DFT results

## zinc blende boron phosphide (F-43m), electrons
PBEsol on HSE06 bands results
remark: The power factor isn't converged with the carriers' mesh of wavevectors
carrier drift mobility (300 K): 2000 cm2/V·s
μ<sub>w</sub> (300 K): 3000 cm2/V·s
diffusion coefficient D at 300 K: 52 cm²/s
momentum relaxation time at 300 K: 360 fs
acoustic phonon contribution to resistivity (to the nearest 5%): 85
conductivity effective mass at 300 K: 0.32 m_0

## ordered AlSb<sub>0.5</sub>As<sub>0.5</sub> (P-4m2), electrons
PBEsol on HSE06 bands results
carrier drift mobility (300 K): 1600 cm2/V·s
μ<sub>w</sub> (300 K): 150 cm2/V·s
diffusion coefficient D at 300 K: 41 cm²/s
momentum relaxation time at 300 K: 210 fs
acoustic phonon contribution to resistivity (to the nearest 5%): 10
conductivity effective mass at 300 K: 0.22 m_0